[r2SCAN meta-GGA] HfNi6Al (P4/mmm): net spin moment (with spin-orbit coupling) = 0.55 μB per formula unit